{"formula": "CaP2Sr2", "sg": "Ibam", "xc": "r2SCAN+rVV10", "elastic stiffness C11 [GPa]": 71.9, "elastic stiffness C12 [GPa]": 40.2, "elastic stiffness C13 [GPa]": 23.0, "elastic stiffness C22 [GPa]": 88.4, "elastic stiffness C23 [GPa]": 22.5, "elastic stiffness C33 [GPa]": 59.0}
{"formula": "C4H5BrN2O", "sg": "P-1", "xc": "rVV10", "hole effective mass mh* harmonically averaged over directions [m₀]": 3.110}
{"formula": "Cu2GeHgSe2Te2", "sg": "C2", "xc": "r2SCAN+rVV10", "4p orbital population per Ge atom (occupied states)": 2.3, "5s orbital population per Te atom (occupied states)": 1.8, "Te 5s-band center vs. EF (occupied states) [eV]": -11.89, "5p orbital population per Te atom (occupied states)": 4.5, "Te 5p-band center vs. EF (occupied states) [eV]": -3.35, "4p orbital population per Se atom (occupied states)": 4.7}
{"formula": "zinc blende InP", "case": "under biaxial strain of -1.5% in the (110) plane", "lab value": "unstrained InP (F-43m): band gap = 1.35 eV (300 K)", "xc": "HSE06", "computed minimum vertical band gap [eV]": 1.429}
{"formula": "AgCu2PdF8", "sg": "C2/m", "xc": "r2SCAN+U", "silver electric field gradient (Vzz) [×10²¹ V/m²]": 18.2, "asymmetry parameter of the electric field gradient at Ag": 0.22, "copper electric field gradient (Vzz) [×10²¹ V/m²]": -20.0, "asymmetry parameter of the electric field gradient at Cu": 0.10, "magnitude of CQ(Cu) [MHz]": 106, "Cu NQR frequency ν_NQR (highest line) [MHz]": 53.2}
{"formula": "FeMnO12V4", "sg": "C2", "xc": "r2SCAN+U", "enthalpy of formation [eV atom⁻¹]": -2.3}
{"formula": "Pm-3m LaAlO3 (110)/F-43m Li2AgSb (110) junction", "xc": "r2SCAN+rVV10 with HSE06 band edges", "band offset VBM(film) − VBM(substrate) [eV]": -4.65, "band offset CBM(film) − CBM(substrate) [eV]": -0.44}
{"formula": "O3RhSr2", "sg": "Immm", "xc": "r²SCAN", "elastic stiffness C44 [GPa]": 67.5, "elastic stiffness C55 [GPa]": 50.3, "elastic stiffness C66 [GPa]": 45.7}
{"formula": "Sc2SnN", "sg": "P63/mmc", "xc": "SG4", "average DOS within approximately ±0.2 eV of the Fermi level [states/eV per atom]": 0.313}
{"formula": "CaO8Te3", "sg": "C2/c", "case": "point defect C(O), on the 8f position with (x, y, z) = (0.1, 0.24, 0.12)", "xc": "r2SCAN with HSE06 band edges", "FWHM at 300 K of the luminescence from hole capture by a centre of charge -2 [eV]": 0.55}
{"formula": "La17O36RuSn6", "sg": "P1", "xc": "r²SCAN", "enthalpy of formation [eV atom⁻¹]": -3.0}
{"formula": "Nb2WZr", "sg": "P4/mmm", "xc": "vdW-DF-cx", "cell volume per atom [Å³ per atom]": 18}
{"formula": "LaNi3CuAl", "sg": "P-6m2", "xc": "r²SCAN", "3d orbital population per Cu atom (occupied states)": 9.7, "Cu 3d-band center vs. EF (occupied states) [eV]": -3.34, "3p orbital population per Al atom (occupied states)": 2.4, "Al 3p-band center vs. EF (occupied states) [eV]": -3.35}
{"formula": "Ba3MgTa2O9", "sg": "P-3m1", "xc": "HSE06+D3", "enthalpy of formation [eV atom⁻¹]": -3.2}
{"formula": "Ca2Ni3Sn", "sg": "R-3m", "xc": "r²SCAN", "bulk modulus B0 [GPa]": 88}
{"formula": "Pd6Y5", "sg": "Cmmm", "xc": "r²SCAN", "ρ × λ (worst axis) [×10⁻¹⁶ Ω m²]": 23.9}